| compound | space group | functional | remark | result |
|---|---|---|---|---|
| Sc2Zn15Al2 | R-3m | r²SCAN | - | unit cell volume (hexagonal axes) 860.1 Å³; number of atoms in the cell 57; volume per atom 15.09 Å³ |
| Na3AlP2 | Ibam | r²SCAN | - | unit cell volume 535.0 Å³; number of atoms in the cell 24 |
| ZnH$_{12}$TeO$_9$ | R3, #146 | PBEsol | - | cell volume V (hexagonal axes, 69 atoms) 587.7 Å³ |
| Ge$_3$Pb$_{11}$ | R3m, #160 | MACE-MPA-0 (machine-learned potential) | - | cell volume V (hexagonal axes) 1590 Å³; number of formula units Z 3; volume per atom 37.85 Å³ |
| intermetallic GaAl | C2/m, #12 | r²SCAN | - | cell volume V 157.2 Å³; number of formula units Z 4 |
| tantalum arsenide (TaAs) | P6$_3$/mmc, #194 | PET-OMat-S (machine-learned potential) | - | cell volume 70.14 Å³; number of formula units Z 2 |
| SnSi2Ge3 | I-4m2 | r²SCAN | - | unit-cell volume (12 atoms) 282.6 Å³; volume per atom 23.55 Å³ |
| silver zinc chloride (Ag$_2$ZnCl$_4$) | I-42m, #121 | PET-OMat-S (machine-learned potential) | - | conventional cell volume (Z = 2) 407.0 Å³ |
| KFeO2 | Pbca | vdW-DF2 | - | cell volume V (64 atoms) 1052 Å³ |
| MnSnS2 | Pm | r2SCAN+rVV10 | - | cell volume V (Z = 16) 1506 Å³ |
| tungsten gold selenide (W$_2$AuSe$_4$) | Fd-3m, #227 | HSE06 | doubtful: the cells may be in different spin or electronic states, so their differences needn't come from the stated change | unit cell volume (56 atoms) 1204 Å³ |
| iridium zinc boride (Ir$_2$Zn$_2$B) | Immm, #71 | BEEF-vdW | - | volume of the conventional unit cell (Z = 2) 138.6 Å³ |